First-principles data

| formula | symmetry | functional | nearest neighbours (Pd–Pd) [Å] | nearest neighbours (Eu–Pd) [Å] | nearest neighbours (Ac–Pd) [Å] |
|---|---|---|---|---|---|
| EuAcPd4 | #216 | r²SCAN | 2.78 | 3.26 | 3.27 |